[r2SCAN meta-GGA] TaVRu [P4/nmm]: mean interband ε″ (800–2500 nm) = 47
[r2SCAN meta-GGA] Ca2Pt3Cu [P6_3/mmc]: ρλ figure of merit along the worst transport axis = 21.6 ×10⁻¹⁶ Ω m²
[r2SCAN meta-GGA] PuCoAl(011) surface [Amm2], Pu-terminated, with Co, Al and PuCoAl beneath: isotropic surface stress f (tensile positive) = 1.0 N/m
[r2SCAN + SOC] Ti3W [Fm-3m]: orbital moment of W for a-axis magnetisation = -0.020 Bohr magnetons
[HSE06 hybrid DFT] YSc3Se6 [P2_1/m], V(Y) defect (remark: further charges may be stable): (+1/−1) thermodynamic transition level above the valence band edge = 0.06 eV, (+1/−1) thermodynamic transition level below the conduction band edge = 1.11 eV, (−1/−3) thermodynamic transition level above the valence band edge = 0.50 eV, (−1/−3) thermodynamic transition level below the conduction band edge = 0.67 eV
[r2SCAN meta-GGA] Ir2AgAuSn8 [I4/mmm]: E_form = -0.11 eV per atom
[r2SCAN meta-GGA] ScHfPd4Si2 [Amm2]: magnitude of the Hf quadrupole coupling constant = 607 MHz, position of the highest-frequency peak in the hafnium NQR spectrum = 125 MHz
[r2SCAN meta-GGA] magnesium sulfide [I4/mcm]: shear modulus μ = 16 GPa, Young's modulus E = 44 GPa
[r2SCAN + SOC] Ba2NF [R-3m] (remark: The undoped crystal's own electrons and holes change the coefficient by 10 μV/K or more up to 10¹⁹ per cm³ at 900 K, and the second set's often at heavier doping and lower temperature too. Those values, of which some even have their sign reversed, hang on the gap, and on giving electrons and holes the same relaxation time. r2SCAN usually makes a gap too narrow. HSE06 gives these bands a gap of 1.89 eV): ratio of electrical conductivity to relaxation time at 900 K without doping = 0.024 ×10¹⁸ per Ω m s
[r2SCAN+U] LiCo2O4 [P2/m]: shear modulus μ = 62.8 GPa, Young's modulus E = 157 GPa, Poisson's ratio = 0.25, density = 4.83 g/cm3, incompressibility K = 85.7 GPa, A^U = 3.9
[r2SCAN+rVV10] ZnGa2Te2Se2 [C2]: zz component of the Se electric-field-gradient tensor in its principal axis system = -20.4 ×10²¹ V/m², Se-site field-gradient asymmetry parameter = 0.46
[r2SCAN meta-GGA] SrIr3 [R-3m]: mean atoms-in-molecules (AIM) basin volume for Sr = 16.2 Å3, mean atoms-in-molecules (AIM) basin volume for Ir = 19.4 Å3